Computed values

Compound  Space group  System  Functional  Result
LuTlF4  P3_121  -  the Bethe-Salpeter equation (on r2SCAN's bands)  binding energy of the lowest singlet exciton by the Bethe-Salpeter equation 1.281 eV; height of the first bright exciton above the lowest singlet 0.000 meV; separation of the lowest singlet from the first that isn't dark 0.000 meV; total oscillator strength of the first bright exciton 2.39 per nm³; best-polarised oscillator strength of the first bright exciton 3.6 per nm³; height of the lowest singlet exciton above the lowest triplet 700.7 meV
HfGe2O6  R3  -  the Bethe-Salpeter equation (on r2SCAN's bands)  binding energy of the lowest singlet exciton by the Bethe-Salpeter equation 0.886 eV; height of the first bright exciton above the lowest singlet 0.000 meV; total oscillator strength of the first bright exciton 0.53 per nm³; height of the lowest singlet exciton above the lowest triplet 105.3 meV
SeOF2 (seleninyl difluoride)  Pca2_1  -  the Bethe-Salpeter equation (on r2SCAN's bands)  binding energy of the lowest singlet exciton by the Bethe-Salpeter equation 2.293 eV; separation of the lowest singlet from the first that isn't dark 0.000 meV; height of the lowest singlet exciton above the lowest triplet 680.7 meV
VK2F7  Cmme  -  the Bethe-Salpeter equation (on r2SCAN's bands)  binding energy of the lowest singlet exciton by the Bethe-Salpeter equation 3.605 eV; separation of the lowest singlet from the first that isn't dark 1648 meV; height of the lowest singlet exciton above the lowest triplet 60.9 meV
Ga2SiF6  P-3m1  -  the Bethe-Salpeter equation (on r2SCAN's bands)  binding energy of the lowest singlet exciton by the Bethe-Salpeter equation 1.006 eV; height of the first bright exciton above the lowest singlet 0.000 meV; separation of the lowest singlet from the first that isn't dark 0.000 meV; total oscillator strength of the first bright exciton 16.27 per nm³; best-polarised oscillator strength of the first bright exciton 24.4 per nm³; height of the lowest singlet exciton above the lowest triplet 1801.9 meV
rock-salt SrO  Fm-3m  -  the Bethe-Salpeter equation (on r2SCAN's bands)  binding energy of the lowest singlet exciton by the Bethe-Salpeter equation 0.516 eV; height of the first bright exciton above the lowest singlet 8 meV; separation of the lowest singlet from the first that isn't dark 8 meV; total oscillator strength of the first bright exciton 4.33 per nm³; best-polarised oscillator strength of the first bright exciton 4.3 per nm³; height of the lowest singlet exciton above the lowest triplet 45.8 meV
inverse perovskite lithium strontium hydride  Pm-3m  -  the Bethe-Salpeter equation (on r2SCAN's bands)  binding energy of the lowest singlet exciton by the Bethe-Salpeter equation 0.214 eV; height of the first bright exciton above the lowest singlet 0.000 meV; separation of the lowest singlet from the first that isn't dark 0.000 meV; total oscillator strength of the first bright exciton 1.58 per nm³; best-polarised oscillator strength of the first bright exciton 1.6 per nm³; height of the lowest singlet exciton above the lowest triplet 30.0 meV
LuSeO3F  P2_1/m  -  the Bethe-Salpeter equation (on r2SCAN's bands)  binding energy of the lowest singlet exciton by the Bethe-Salpeter equation 1.418 eV; height of the first bright exciton above the lowest singlet 0.000 meV; separation of the lowest singlet from the first that isn't dark 0.000 meV; total oscillator strength of the first bright exciton 0.70 per nm³; best-polarised oscillator strength of the first bright exciton 2.1 per nm³; height of the lowest singlet exciton above the lowest triplet 935.0 meV
KNaO  P4/nmm  -  the Bethe-Salpeter equation (on r2SCAN's bands)  binding energy of the lowest singlet exciton by the Bethe-Salpeter equation 0.650 eV; height of the first bright exciton above the lowest singlet 0.000 meV; total oscillator strength of the first bright exciton 2.50 per nm³; height of the lowest singlet exciton above the lowest triplet 111.3 meV
Cs2AgBiBr6 (caesium silver bismuth bromide)  Fm-3m  gap: HSE06  the Bethe-Salpeter equation (on r2SCAN's bands)  binding energy of the lowest singlet exciton by the Bethe-Salpeter equation 0.396 eV; height of the first bright exciton above the lowest singlet 60 meV; total oscillator strength of the first bright exciton 4.33 per nm³; best-polarised oscillator strength of the first bright exciton 4.3 per nm³; height of the lowest singlet exciton above the lowest triplet 113.5 meV
Cs2PbSe2  Ibam  -  the Bethe-Salpeter equation (on r2SCAN's bands)  binding energy of the lowest singlet exciton by the Bethe-Salpeter equation 0.459 eV; height of the lowest singlet exciton above the lowest triplet 323.0 meV
MgSrH2F2  Cmc2_1  -  the Bethe-Salpeter equation (on r2SCAN's bands)  binding energy of the lowest singlet exciton by the Bethe-Salpeter equation 0.877 eV; height of the first bright exciton above the lowest singlet 701 meV; total oscillator strength of the first bright exciton 0.95 per nm³; best-polarised oscillator strength of the first bright exciton 2.8 per nm³; height of the lowest singlet exciton above the lowest triplet 291.1 meV
CsLiThSe3  Cmcm  -  the Bethe-Salpeter equation (on r2SCAN's bands)  binding energy of the lowest singlet exciton by the Bethe-Salpeter equation 0.455 eV; total oscillator strength of the first bright exciton 0.30 per nm³
NbKO2F2  Cmc2_1  gap: G0W0  the Bethe-Salpeter equation (on r2SCAN's bands)  binding energy of the lowest singlet exciton by the Bethe-Salpeter equation 1.197 eV; height of the first bright exciton above the lowest singlet 314 meV; height of the lowest singlet exciton above the lowest triplet 13.6 meV
MgSiF6  P312  -  the Bethe-Salpeter equation (on r2SCAN's bands)  binding energy of the lowest singlet exciton by the Bethe-Salpeter equation 1.876 eV; height of the first bright exciton above the lowest singlet 0.000 meV; separation of the lowest singlet from the first that isn't dark 0.000 meV; total oscillator strength of the first bright exciton 0.13 per nm³; best-polarised oscillator strength of the first bright exciton 0.2 per nm³; height of the lowest singlet exciton above the lowest triplet 336.5 meV
GaOF  Pnma  -  the Bethe-Salpeter equation (on r2SCAN's bands)  binding energy of the lowest singlet exciton by the Bethe-Salpeter equation 0.572 eV; height of the first bright exciton above the lowest singlet 70 meV; total oscillator strength of the first bright exciton 0.53 per nm³; height of the lowest singlet exciton above the lowest triplet 116.6 meV
GeS2 (germanium disulphide)  Pmc2_1  gap: HSE06  the Bethe-Salpeter equation (on r2SCAN's bands)  binding energy of the lowest singlet exciton by the Bethe-Salpeter equation 0.181 eV; height of the first bright exciton above the lowest singlet 94 meV; separation of the lowest singlet from the first that isn't dark 69 meV; height of the lowest singlet exciton above the lowest triplet 47.8 meV
ZnC2PH6F  P2_1/c  -  the Bethe-Salpeter equation (on r2SCAN's bands)  binding energy of the lowest singlet exciton by the Bethe-Salpeter equation 1.158 eV; height of the first bright exciton above the lowest singlet 0.000 meV; separation of the lowest singlet from the first that isn't dark 0.000 meV; total oscillator strength of the first bright exciton 2.35 per nm³; best-polarised oscillator strength of the first bright exciton 7.0 per nm³; height of the lowest singlet exciton above the lowest triplet 224.5 meV
TiPdBa2O6  Fm-3m  -  the Bethe-Salpeter equation (on r2SCAN's bands)  binding energy of the lowest singlet exciton by the Bethe-Salpeter equation 0.146 eV; separation of the lowest singlet from the first that isn't dark 64 meV
ilmenite-type zinc metatitanate  R-3  -  the Bethe-Salpeter equation (on r2SCAN's bands)  binding energy of the lowest singlet exciton by the Bethe-Salpeter equation 0.549 eV; height of the first bright exciton above the lowest singlet 24 meV; separation of the lowest singlet from the first that isn't dark 24 meV; total oscillator strength of the first bright exciton 0.12 per nm³; best-polarised oscillator strength of the first bright exciton 0.2 per nm³; height of the lowest singlet exciton above the lowest triplet 119.8 meV
NbGaOCl5  P-1  -  the Bethe-Salpeter equation (on r2SCAN's bands)  binding energy of the lowest singlet exciton by the Bethe-Salpeter equation 2.022 eV; height of the lowest singlet exciton above the lowest triplet 515.2 meV
Na2KH3  P-3m1  -  the Bethe-Salpeter equation (on r2SCAN's bands)  binding energy of the lowest singlet exciton by the Bethe-Salpeter equation 0.943 eV; height of the first bright exciton above the lowest singlet 0.000 meV; separation of the lowest singlet from the first that isn't dark 0.000 meV; total oscillator strength of the first bright exciton 4.67 per nm³; best-polarised oscillator strength of the first bright exciton 7.0 per nm³; height of the lowest singlet exciton above the lowest triplet 355.4 meV
KClO4·H2O  P1  -  the Bethe-Salpeter equation (on r2SCAN's bands)  binding energy of the lowest singlet exciton by the Bethe-Salpeter equation 2.530 eV; height of the first bright exciton above the lowest singlet 1113 meV; total oscillator strength of the first bright exciton 0.69 per nm³; best-polarised oscillator strength of the first bright exciton 2.1 per nm³; height of the lowest singlet exciton above the lowest triplet 717.8 meV
RuO4 (ruthenium tetraoxide)  R3c  -  the Bethe-Salpeter equation (on r2SCAN's bands)  binding energy of the lowest singlet exciton by the Bethe-Salpeter equation 1.985 eV; height of the first bright exciton above the lowest singlet 398 meV; separation of the lowest singlet from the first that isn't dark 398 meV; total oscillator strength of the first bright exciton 0.30 per nm³; best-polarised oscillator strength of the first bright exciton 0.5 per nm³; height of the lowest singlet exciton above the lowest triplet 671.1 meV